| Crystal | Symmetry | Functional | Quadrupole coupling size (As) [MHz] | Highest NQR line (As) [MHz] |
|---|---|---|---|---|
| CrO(AsO4) | P2_1/c | r2SCAN+U+rVV10 | 31.5 | 16.5 |